DFT results

## orthorhombic Ba₂MgP₂ in Cmc2₁, no. 36
HSE06+SOC results
thermoelectric power of the undoped crystal at 900 K with density-of-states scattering: -730 μV K⁻¹

## monoclinic Ag₃AsO₄ in C2/c, no. 15
r2SCAN+SOC results
remark: The undoped crystal's own electrons and holes change the coefficient by 10 μV/K or more up to 10¹⁹ per cm³ at 600 K and up to 10²⁰ at 900 K, and the second set's often at heavier doping and lower temperature too. Those values, of which some even have their sign reversed, hang on the gap, and on giving electrons and holes the same relaxation time. r2SCAN usually makes a gap too narrow. HSE06 gives these bands a gap of 1.28 eV
thermoelectric power of the undoped crystal at 300 K with density-of-states scattering: -632 μV K⁻¹
thermoelectric power of the undoped crystal at 600 K with density-of-states scattering: -345 μV K⁻¹
thermoelectric power of the undoped crystal at 900 K with density-of-states scattering: -249 μV K⁻¹

## YWB4 in Pbam
HSE06+SOC results
thermoelectric power of the undoped crystal at 300 K with density-of-states scattering: 176 μV K⁻¹
thermoelectric power of the undoped crystal at 600 K with density-of-states scattering: 104 μV K⁻¹
thermoelectric power of the undoped crystal at 900 K with density-of-states scattering: 49 μV K⁻¹

## monoclinic GeAsP in P2₁, no. 4
HSE06+SOC results
thermoelectric power of the undoped crystal at 900 K with density-of-states scattering: -597 μV K⁻¹

## NbSe2Br2 in C2/m
HSE06+SOC results
thermoelectric power of the undoped crystal at 900 K with density-of-states scattering: -504 μV K⁻¹

## TaRuP in Pnma
HSE06+SOC results
thermoelectric power of the undoped crystal at 300 K with density-of-states scattering: -7 μV K⁻¹
thermoelectric power of the undoped crystal at 600 K with density-of-states scattering: -11 μV K⁻¹
thermoelectric power of the undoped crystal at 900 K with density-of-states scattering: -13 μV K⁻¹

## Cd3SiO5 in P4/nmm
r2SCAN+SOC results
thermoelectric power of the undoped crystal at 900 K with density-of-states scattering: -836 μV K⁻¹

## monoclinic Y₃SbO₃ in C2/m, no. 12
HSE06+SOC results
thermoelectric power of the undoped crystal at 600 K with density-of-states scattering: 828 μV K⁻¹
thermoelectric power of the undoped crystal at 900 K with density-of-states scattering: 576 μV K⁻¹